First-principles data

r2SCAN+D3(BJ)-ATM gives trigonal In₅ScN₆ in P31m a conventional cell volume (Z = 1) of 183.3 Å³.

SevenNet-0 (machine-learned potential) gives tetragonal IrCu₁₂Ga₃ in P4/mmm a conventional cell volume (Z = 1) of 201.7 Å³.

r2SCANh predicts that monoclinic Sm₄Lu₂O₉ in C2/m has a conventional cell volume of 427.8 Å³, a number of atoms in the cell of 30 and a volume per atom of 14.26 Å³.

DFT-PBE gives monoclinic InAlO₃ in Cm a conventional cell volume (Z = 4) of 231.8 Å³.

DFT-PBEsol gives orthorhombic Ti₂Fe₂Ir₄CoNi₃Ga₄ in Fmm2 a conventional cell volume of 817.9 Å³, a number of atoms in the cell of 64 and a volume per atom of 12.78 Å³.

CAM-B3LYP predicts that rhombohedral CdHgZn₅O₇ in R3m has a conventional cell volume (hexagonal axes) of 552.0 Å³ and a number of formula units Z of 3.

DFT-PBEsol gives orthorhombic barium metavanadate (BaV₂O₆) in C222 a conventional cell volume of 837.6 Å³, a number of atoms in the cell of 54 and a volume per atom of 15.51 Å³.

PBEsol+U predicts that monoclinic HfZr₂TiO₈ in P2 has a conventional cell volume of 162.3 Å³ and a number of formula units Z of 1.

DFT-r2SCAN gives monoclinic Tl₂RuBr₆ in C2/m a conventional cell volume (18 atoms) of 550.3 Å³.

DFT-PBEsol gives rhombohedral Pb₄GeTe₅ in R3̄m a conventional cell volume (hexagonal axes, 30 atoms) of 951.0 Å³.

DFT-PBE gives InGa3N4 in P3m1 a conventional cell volume of 103.6 Å³ and a number of formula units Z of 1.

MACE-MPA-0 (machine-learned potential) gives rhombohedral Ta₃V₃Pt₂ in R32 a conventional cell volume (hexagonal axes) of 380.5 Å³ and a number of formula units Z of 3.

DFT-PBEsol predicts that ScTlF6 in R-3 has a conventional cell volume (hexagonal axes) of 379.4 Å³ and a number of atoms in the cell of 24.

DFT-r2SCAN gives Co2Pt in Immm a conventional cell volume (Z = 2) of 75.18 Å³.

DFT-PBE predicts that orthorhombic zirconium monosilicide (ZrSi) in Cmmm has a conventional cell volume (4 atoms) of 72.95 Å³ and a volume per atom of 18.24 Å³.

r2SCAN+rVV10 gives monoclinic vanadium(IV) telluride (VTe₂) in C2/m a conventional cell volume (6 atoms) of 155.3 Å³ and a volume per atom of 25.88 Å³.

r2SCAN+rVV10 predicts that tetragonal ordered Na₀.₂Li₀.₈CuTe in I4̄ has a conventional cell volume of 573.9 Å³ and a number of atoms in the cell of 30.

SevenNet-0 (machine-learned potential) predicts that orthorhombic K₄AgAu₃C₈ in Fmmm has a conventional cell volume of 1685 Å³, a number of formula units Z of 4 and a volume per atom of 26.32 Å³.

GFN1-xTB (tight binding) predicts that monoclinic ordered Sn₀.₂₅Ge₀.₆₂₅Si₀.₁₂₅ in Pm has a conventional cell volume (16 atoms) of 407.1 Å³.

revPBE gives spinel MgRh₂O₄ a conventional cell volume of 660.7 Å³, a number of atoms in the cell of 56 and a volume per atom of 11.80 Å³.

r2SCAN+rVV10 gives tetragonal Na₂Hg₃PbBi₄ in P4/mmm a conventional cell volume of 276.6 Å³ and a number of atoms in the cell of 10.

DFT-r2SCAN predicts that monoclinic TlCu₂VS₄ in P2 has a conventional cell volume of 192.3 Å³, a number of atoms in the cell of 8 and a volume per atom of 24.04 Å³.

DFT-PBEsol predicts that tetragonal RhPtAl₂ in P4/mmm has a conventional cell volume of 54.93 Å³, a number of atoms in the cell of 4 and a volume per atom of 13.73 Å³.

r2SCAN+rVV10 predicts that NbCO4 in C2/m has a conventional cell volume (Z = 4) of 365.3 Å³ and a volume per atom of 15.22 Å³.